Calculated properties

When Ca₄CsAs₃ (space group #123) is calculated with PET-OMAD-S (machine-learned potential), the unit cell volume (Z = 1) is 276.0 Å³. We ran r2SCAN on Cd₂GeO₄ (space group #70) and found that its unit cell volume (Z = 8) is 743.1 Å³. We ran PBEsol on TiNiSb (space group #216) and found that its unit cell volume is 202.7 Å³ and its number of atoms in the cell is 12. When Be₂Ge₃O₈ (space group #31) is calculated with r2SCAN, the unit cell volume (Z = 4) is 445.1 Å³.